Calculated properties

Within r2SCAN meta-GGA, trigonal Mn1 Os2 Sc2 Sn1 in P3̄m1 is found to have a volume of the conventional unit cell of 101.3 Å³ and a number of atoms in the cell of 6. LaLuH6 in R-3m was studied in DFT (PBE), where its volume of the conventional unit cell (hexagonal axes, Z = 3) equals 222.9 Å³ and its volume per atom equals 9.289 Å³. Within BEEF-vdW, trigonal Nb3 Se8 Ta1 in P3̄m1 is found to have a volume of the conventional unit cell of 280.0 Å³ and a number of formula units Z of 1. Within r2SCAN meta-GGA, NaFeTaSe3 in P21/m is found to have a volume of the conventional unit cell of 249.0 Å³ and a number of atoms in the cell of 12. cubic Cd1 Hg3 Te4 in P4̄3m was studied in DFT (PBE), where its volume of the conventional unit cell equals 298.2 Å³ and its number of atoms in the cell equals 8. Within SCAN, zinc-blende SnC is found to have a volume of the conventional unit cell of 128.0 Å³, a number of atoms in the cell of 8 and a volume per atom of 16.00 Å³. Within SevenNet-l3i5 (machine-learned potential), Ti2HfCN2 in I4/mmm is found to have a volume of the conventional unit cell of 128.1 Å³, a number of atoms in the cell of 12 and a volume per atom of 10.67 Å³. Within r2SCAN meta-GGA, cubic Au2 Cs1 Rb1 in Fm3̄m is found to have a volume of the conventional unit cell (16 atoms) of 589.9 Å³. Within TM, cubic Au3 Sn1 in Fm3̄m is found to have a volume of the conventional unit cell of 298.7 Å³ and a number of formula units Z of 4. trigonal Mo1 S3 Se1 W1 in P3m1 was studied in DFT-LDA, where its volume of the conventional unit cell equals 105.9 Å³ and its number of formula units Z equals 1. monoclinic Nb1 S8 W3 in Pm was studied in rVV10, where its volume of the conventional unit cell (12 atoms) equals 225.6 Å³. CuIr in P4/mmm was studied in optB86b-vdW, where its volume of the conventional unit cell equals 26.47 Å³ and its number of atoms in the cell equals 2. Within MACE-MPA-0+D3(BJ) (machine-learned potential), orthorhombic Hf1 La1 N1 O2 in Pmma is found to have a volume of the conventional unit cell (10 atoms) of 138.7 Å³. Zn7S5Se2 in R3m was studied in Stillinger-Weber (force field), where its volume of the conventional unit cell (hexagonal axes, Z = 3) equals 868.0 Å³. rhombohedral Bi6 O12 Te1 in R3̄ was studied in r2SCANh, where its volume of the conventional unit cell (hexagonal axes, Z = 3) equals 892.1 Å³ and its volume per atom equals 15.65 Å³. Cs2LiYF6 in Fm-3m was studied in r2SCAN meta-GGA, where its volume of the conventional unit cell equals 682.9 Å³ and its number of formula units Z equals 4. GaB3P2Sb2 in Amm2 was studied in r2SCAN meta-GGA, where its volume of the conventional unit cell (16 atoms) equals 269.1 Å³. Within DFT (PBEsol), cubic La1 Pt1 in Fm3̄m is found to have a volume of the conventional unit cell (8 atoms) of 207.8 Å³. orthorhombic Cd2 S1 Te3 Zn2 in Pmm2 was studied in PET-OMAD-S (machine-learned potential), where its volume of the conventional unit cell equals 228.1 Å³ and its number of formula units Z equals 1. Within DFT (PBEsol), Pb4CdTe5 in C2/m (remark: doubtful: it relaxed to a cell whose proportions differ from the given one's by over 8%) is found to have a volume of the conventional unit cell of 640.9 Å³ and a number of atoms in the cell of 20. Within PET-OMAD-S (machine-learned potential), hexagonal B2 In1 in P6/mmm (remark: doubtful: it relaxed to a cell whose proportions differ from the given one's by over 8%) is found to have a volume of the conventional unit cell of 36.53 Å³ and a number of atoms in the cell of 3. Within r2SCAN meta-GGA, CaSb2 in P21/m is found to have a volume of the conventional unit cell (Z = 2) of 176.5 Å³ and a volume per atom of 29.41 Å³. Within r2SCAN0, beta-Na₂ThF₆ is found to have a volume of the conventional unit cell of 115.8 Å³ and a number of formula units Z of 1. orthorhombic Au2 Ca1 Na1 in Cmcm was studied in DFT (PBE), where its volume of the conventional unit cell (Z = 4) equals 382.4 Å³. cubic Laves phase LaNi₂ was studied in r2SCAN+rVV10, where its volume of the conventional unit cell equals 384.7 Å³ and its number of formula units Z equals 8. Within r2SCAN+D4, rhombohedral Br3 O9 P5 in R3m is found to have a volume of the conventional unit cell (hexagonal axes, Z = 3) of 1010 Å³. trigonal Pb1 S2 Sn1 in P3̄m1 was studied in r2SCAN meta-GGA, where its volume of the conventional unit cell equals 104.1 Å³ and its number of formula units Z equals 1. BaLa3Pd in Pm-3m was studied in SCAN+rVV10, where its volume of the conventional unit cell equals 202.2 Å³ and its number of atoms in the cell equals 5. cubic Ag1 F6 In1 K2 in Fm3̄m was studied in DFT (PBEsol), where its volume of the conventional unit cell (40 atoms) equals 690.8 Å³ and its volume per atom equals 17.27 Å³. Within r2SCAN meta-GGA, cubic In1 Ti3 in Pm3̄m is found to have a volume of the conventional unit cell (Z = 1) of 74.76 Å³. Within DFT (PBE), orthorhombic Co1 Si3 Zr1 in Cmmm is found to have a volume of the conventional unit cell (Z = 4) of 301.4 Å³. ScInO3 in P63/mmc was studied in DFT (PBEsol), where its volume of the conventional unit cell (10 atoms) equals 128.2 Å³.